First-principles data

Within r2SCAN, Cs2Pb2STe2 (C2/m, no. 12) is found to have an a-axis lattice constant of 15.51 Å, a b of 5.385 Å, a c-axis length of 8.683 Å, a density of 5.151 g cm⁻³, an average distance from each atom to its closest neighbor of 3.073 Å and a ∠(a, c) of the conventional cell of 120.7 °.

Within r2SCAN, Y5Ti3N8 (R-3m, no. 166) is found to have a formation energy of -1.81 eV atom⁻¹.

Ta5Nb2Te (Pmmm, no. 47) was studied in r2SCAN, where its mean atomic volume equals 18.4 Å3/atom.

Within r2SCAN+rVV10, TmWO3(PO4) (P2_12_12_1, no. 19) is found to have a formation energy of -2.83 eV atom⁻¹.

Cr3Rh4Ga (I4/mmm, no. 139) was studied in r2SCAN, where its magnetization M equals 0.00 Bohr magnetons per atom.

Within r2SCAN, BaGaAsF (P4/nmm) is found to have a width of the photon-energy range with hyperbolic dispersion of 0.99 eV and an absorptive part ε2 of the interband dielectric function averaged from 800 to 2500 nm of 1.0.

Within PBEsol, RbCsAg4P2 (I-4m2) is found to have a mean atomic volume of 31.2 Å3/atom.

The point defect H(i) in Ba3Ir(CN)3 (P6_3/m, no. 176) (at the defect's most favorable μ limit) was studied in r2SCAN with HSE06 band edges, where its formation energy at the VBM for charge state -1 equals 1.41 eV.

RbNa2NpCl6 (R3, no. 146) was studied in r2SCAN+U, where its distance to the convex hull equals 45 meV per atom and its density equals 3.23 g cm⁻³.

Within rVV10, Hf2ZrS4Te2 (P3m1, no. 156) (pressure: 4 GPa) is found to have a lowest zone-center optical phonon frequency (negative if imaginary) of 28.01 cm^-1.

a (10-11)-oriented WRu3 surface (P-6m2, no. 187) (Ru-terminated, with Ru and W beneath) was studied in r2SCAN, where its electron work function equals 4.82 eV.

LaNi5B2 (Immm, no. 71) was studied in r2SCAN, where its formation energy equals -0.34 eV atom⁻¹.

Li2SrSiS4 (I-42m, no. 121) was studied in r2SCAN, where its occupation n_3p per Si atom equals 2.2, its occupation n_3p per S atom equals 5.0 and its sulfur 3p band centre (filled states only, valence band top at zero) equals -2.04 eV.

LaAuGe2 (R-3m) was studied in r2SCAN+rVV10, where its mean atomic volume equals 21.7 Å3/atom.

Within r2SCAN, ErIrGa (Pnma, no. 62) is found to have a DOS at the Fermi level of 0.50 per eV per atom.

tetragonal Zn3P2 (biaxially strained by -3% in the (001) plane, cell otherwise fixed) was studied in HSE06, where its calculated lowest direct bandgap equals 1.091 eV, its E_strain equals 19.90 meV per atom and its mean in-plane stress (negative in compression) equals -5.683 GPa. Experiment gives unstrained Zn3P2 (P42/nmc) a band gap of 1.5 eV (300 K, direct).